formula & space group & system & method & remark & result & measured \\
\hline
wurtzite indium(III) nitride & - & uniaxial strain ε = -1% along [0001] & PBE+D4 & doubtful: the gap is so narrow that the bands may be crossed or inverted & calculated E$_{gap}$ 0.02 eV & unstrained InN (P63mc): band gap = 0.7 eV (300 K, direct) \\
NaPBr6 & R3 & - & r2SCAN meta-GGA & - & mass per unit volume 3.66 g/cc; energy relative to competing phases 144 meV per atom; energy of cohesion 2.14 eV atom⁻¹ & - \\
TaW$_{7}$ & #12 & biaxially strained by -0.75% in the (001) plane & EAM (force field) & - & volume 15.9 Å³ per atom & - \\
pyrochlore La2Hf2O7 & Fd-3m & - & HSE06 hybrid DFT & - & calculated min. direct gap 5.96 eV; calculated band gap with SOC 5.88 eV; mass per unit volume 7.96 g/cc; energy relative to competing phases -66 meV per atom & density = 7.84 g/cm³ (pyrochlore); La2Hf2O7 (Fd-3m): band gap = 5.6 eV (film, photoconductivity) \\
NaVH$_{4}$ & #99 & - & r2SCAN meta-GGA & - & magnetization M 0.00 μB/atom & - \\
VC2 & P6/mmm & on the lattice of VB2 & DFT (PBEsol) & - & lowest zone-center optical phonon frequency (negative if imaginary) -479.0 cm^-1 & - \\
Mg3S2 & R32 & - & DFT (PBE) & - & calculated E$_{gap}$ 0.00 eV & - \\
Cs$_{3}$Au(N$_{3}$)$_{2}$ & #125 & - & r²SCAN+rVV10 & - & calculated E$_{gap}$ 3.27 eV & - \\
PtGeP & #14 & - & HSE06 hybrid DFT & - & calculated E$_{gap}$ 0.14 eV & - \\
WGeSi & #107 & - & DFT (PBE) & - & electronic density of states near the Fermi level (within about 0.4 eV) 0.201 states/eV per atom & - \\
Ca2CoTeO6 & P21/c & - & r²SCAN+U & - & mass per unit volume 5.11 g/cc; energy relative to competing phases -15 meV per atom & - \\
CaBiF7 & P21 & - & r2SCAN meta-GGA & - & average potential for lithium uptake down to 1.5 V 3.96 V; specific capacity Q for Li at potentials ≥ 1.5 V 351 mAh/g; volume change on Li uptake down to 1.5 V 9 % & - \\